DFT-PBE predicts that C1 Ge1 Si2 (space group P3m1) has a unit cell volume of 61.81 Å³ and a number of atoms in the cell of 4.